DFT results

At the DFT (r2SCAN) level, the interface between strontium and InAlAs₂ (110) shows an interfacial energy γ of -2.62 J m-2.

At the DFT (r2SCAN) level, GaPtRhZr in I4̄m2 shows a Fermi-level DOS including spin-orbit effects of 0.13 per eV per atom.

At the r2SCAN+rVV10 level, Pd₃Te₈V in C2/m shows a maximum local spin magnetic moment μ_spin within a sphere of 2.01 μB.

At the r2SCAN+rVV10 shifted to the HSE06 gap level, GeNa₂Se₄U in P2/m shows a calculated excess of the optical onset over the energy gap of 0.32 eV, an optical absorption edge at 10 μm⁻¹ (direct transitions only) of 2.44 eV, a direct contribution to the absorption coefficient at 589 nm of 0.92 per μm and a η_max of an ideal 0.5 μm thick solar cell (direct transitions only) of 17.4 %.

At the r2SCAN + SOC level, electrons in ThCuPO in P4/nmm (remark: The undoped crystal's own electrons and holes change the coefficient by 10 μV/K or more up to 10²⁰ per cm³ at 300 K, up to 10²⁰ at 600 K and up to 10²⁰ at 900 K, and the second set's often at heavier doping and lower temperature too. Those values, of which some even have their sign reversed, hang on the overlap, and on giving electrons and holes the same relaxation time. r2SCAN can close a real gap) shows a Seebeck coefficient α for a doping density of 1e+18/cm³ at 300 K of -2 μV K⁻¹, a Seebeck coefficient α for a doping density of 1e+19/cm³ at 300 K of -7 μV K⁻¹, a Seebeck coefficient α for a doping density of 1e+20/cm³ at 300 K of -48 μV K⁻¹ and a Seebeck coefficient α for a doping density of 1e+21/cm³ at 300 K of -21 μV K⁻¹.

At the PET-OMat-S (machine-learned potential) level, Nb2Ni3RhAl6 in I4mm shows a bulk modulus B_0 of 158 GPa.

According to DFT (r2SCAN), NPaS in P4/nmm has a m_e* in the ab plane of 0.72 m0 and an effective mass of electrons along the crystallographic c axis of 1.8 m0.

At the DFT (r2SCAN) level, Ba₆Mg₂Sr in C2/m shows a V/N of 53.9 A^3/atom.

According to r2SCAN+U, CoNa₂O₆Pt₂ in C2/m has a depth of the other spin channel's band edge below the valence band maximum of 0.14 eV and an opposite-spin conduction band edge above the CBM of 0.00 eV.

At the r2SCAN+rVV10 level, KVH2Cl8 in P-1 shows a first-neighbor distance r(H–Cl) of 1.31 Å, a first-neighbor distance r(V–Cl) of 2.25 Å and a first-neighbor distance r(K–Cl) of 3.10 Å.

At the r2SCAN+rVV10 shifted to the HSE06 gap level, GeSeS in Pmm2 shows a refractive index n along [100] at λ = 589 nm of 2.45, a real part of the refractive index for E ∥ b at 589 nm of 2.87 and an index of refraction along c at a wavelength of 589 nm of 2.73.

At the r2SCAN with HSE06 band edges level, interstitial Si in HP2-SiS2 in P21/c shows a double acceptor level (-1/-2) above E_v of 3.24 eV and a double acceptor level (-1/-2) below E_c of 0.62 eV.